[r²SCAN] CsEuS2 in P63/mmc, #194: minimum optical phonon frequency ω_min at the Γ point (imaginary modes negative) = 35.65 cm⁻¹
[r2SCAN+D3(BJ)] AsTe2 in C2/m, #12: minimum optical phonon frequency ω_min at the Γ point (imaginary modes negative) = -63.35 cm⁻¹
[SevenNet-l3i5 (machine-learned potential)] BGd2 in R-3m, #166: minimum optical phonon frequency ω_min at the Γ point (imaginary modes negative) = 73.54 cm⁻¹
[LDA] beta1-AlCu3: minimum optical phonon frequency ω_min at the Γ point (imaginary modes negative) = 166.2 cm⁻¹
[HSE06] Al2Ti5 in C2/m, #12, at 6 GPa: minimum optical phonon frequency ω_min at the Γ point (imaginary modes negative) = 175.6 cm⁻¹
[PBEsol] GeIrRuTi in I-4m2, #119: minimum optical phonon frequency ω_min at the Γ point (imaginary modes negative) = 114.5 cm⁻¹
[r²SCAN] Mg8SSeTe6 in Pm, #6, +1% uniaxial strain along [010]: minimum optical phonon frequency ω_min at the Γ point (imaginary modes negative) = 44.28 cm⁻¹
[HSE06] A15 IrV3: minimum optical phonon frequency ω_min at the Γ point (imaginary modes negative) = 149.4 cm⁻¹
[PET-MAD-S 1.6 (machine-learned potential)] Sn6SiC in P3m1: minimum optical phonon frequency ω_min at the Γ point (imaginary modes negative) = 25.94 cm⁻¹
[rVV10] PbSSeSn in Pm, #6: minimum optical phonon frequency ω_min at the Γ point (imaginary modes negative) = 19.86 cm⁻¹
[PET-OMat-S (machine-learned potential)] MgSe4W in P2/c, #13: minimum optical phonon frequency ω_min at the Γ point (imaginary modes negative) = 27.65 cm⁻¹
[r²SCAN] AsMoN in Cmc21, #36: minimum optical phonon frequency ω_min at the Γ point (imaginary modes negative) = 150.2 cm⁻¹
[PET-MAD-S 1.6 (machine-learned potential)] Al6As4BSb3 in C2/m, #12: minimum optical phonon frequency ω_min at the Γ point (imaginary modes negative) = -299.9 cm⁻¹
[SevenNet-0 (machine-learned potential)] V2Au in C2/m: minimum optical phonon frequency ω_min at the Γ point (imaginary modes negative) = 92.13 cm⁻¹
[rVV10] Pt3S8W in P-3m1, #164: minimum optical phonon frequency ω_min at the Γ point (imaginary modes negative) = 22.99 cm⁻¹
[rVV10] S2Se2SnTi in C2/m, #12: minimum optical phonon frequency ω_min at the Γ point (imaginary modes negative) = -41.25 cm⁻¹